Computed values

Q: What does r2SCAN give for Cu4In [I4/m]?
A: The (ρλ)_max (worst transport axis) is 7.40 ×10⁻¹⁶ Ω m².

Q: What does r2SCAN give for SrIr2Sn2 [#129]?
A: The (ρλ)_max (worst transport axis) is 61.1 ×10⁻¹⁶ Ω m².

Q: What does r2SCAN give for Ti8CoAg3 [#123]?
A: The (ρλ)_max (worst transport axis) is 30.2 ×10⁻¹⁶ Ω m² and the degree of spin polarization of the current is 11 %.

Task: estimate the r2SCAN result for Mn3Ni2Pt3 [#71].
Answer: (ρλ)_max (worst transport axis) 51.0 ×10⁻¹⁶ Ω m²

Task: estimate the r²SCAN+rVV10 result for NiPdAu2Bi6 [#14].
Answer: (ρλ)_max (worst transport axis) 22.5 ×10⁻¹⁶ Ω m²

Task: estimate the r2SCAN result for VGa [P4/mmm].
Answer: (ρλ)_max (worst transport axis) 14.5 ×10⁻¹⁶ Ω m²

Q: What does r2SCAN give for YPd7Cu5 [#44]?
A: The (ρλ)_max (worst transport axis) is 21.8 ×10⁻¹⁶ Ω m².

Task: estimate the r2SCAN result for Mg2Pd5Ag [#55].
Answer: (ρλ)_max (worst transport axis) 13.3 ×10⁻¹⁶ Ω m²

Task: estimate the r²SCAN+rVV10 result for La4SiAsSe2 [#10].
Answer: (ρλ)_max (worst transport axis) 31.2 ×10⁻¹⁶ Ω m²

Task: estimate the r2SCAN result for Y6BiS4 [Cmcm].
Answer: (ρλ)_max (worst transport axis) 37.2 ×10⁻¹⁶ Ω m²

Task: estimate the r²SCAN+rVV10 result for K2TlTe2 [#72].
Answer: (ρλ)_max (worst transport axis) 284 ×10⁻¹⁶ Ω m²

Q: What does r2SCAN give for Ti4ZnInC2 [#187]?
A: The (ρλ)_max (worst transport axis) is 69.2 ×10⁻¹⁶ Ω m².